DFT results

With r²SCAN+rVV10, we obtain for Tb₂BaS₄ (space group #62) (for T = 300 K) an upper cut-off frequency enclosing 50% of the integrated spectral thermal conductivity κ(ω) for 100 nm grains of 58 cm^-1 and an upper cut-off frequency enclosing 90% of the integrated spectral thermal conductivity κ(ω) for 100 nm grains of 111 cm^-1.

Calculations on Al₂SiS (space group #122) (for T = 300 K) with DFT-r2SCAN yield an upper cut-off frequency enclosing 50% of the integrated spectral thermal conductivity κ(ω) for 100 nm grains of 107 cm^-1 and an upper cut-off frequency enclosing 90% of the integrated spectral thermal conductivity κ(ω) for 100 nm grains of 216 cm^-1.